Simulation summary

When KTlO (#12) (uniaxially strained by +1.6% along [100]) is calculated with r2SCAN, the hole eff. mass (directional harmonic avg.) is 1.539 mₑ, the energy difference ΔE with respect to the unstrained lattice is 0.384 meV/atom and the axial stress under uniaxial loading (tensile positive) is 0.455 GPa.